DFT results

When Sr6PdZn5 (#65) is calculated with r2SCAN, the product of resistivity and electron mean free path along the least favourable axis is 20.0 ×10⁻¹⁶ Ω m².

We ran r2SCAN+U on Pb2MgFeO6 (#146) and found that its product of resistivity and electron mean free path along the least favourable axis is 814 ×10⁻¹⁶ Ω m².

We ran r2SCAN+rVV10 on Sc4AsTe4 (#12) and found that its product of resistivity and electron mean free path along the least favourable axis is 52.9 ×10⁻¹⁶ Ω m².

We ran r2SCAN on MoPd2Au2 (#164) and found that its product of resistivity and electron mean free path along the least favourable axis is 18.7 ×10⁻¹⁶ Ω m².